Calculated properties

With r²SCAN+rVV10, we obtain for trigonal TmMgAgSb2 [P3m1] a unit cell volume of 128.0 Å³, a number of formula units Z of 1 and a volume per atom of 25.60 Å³. Calculations on PdNi3GeSi [Pmma] with PET-OMat-S (machine-learned potential) yield a unit cell volume of 150.6 Å³, a number of formula units Z of 2 and a volume per atom of 12.55 Å³. With DFT (PBEsol), we obtain for Zn2SeTe [P-4m2] a unit-cell volume of 100.1 Å³ and a number of atoms in the cell of 4. Calculations on KZnScTe3 [Cmcm] with r²SCAN+rVV10 yield a volume of the unit cell of 728.9 Å³ and a number of atoms in the cell of 24.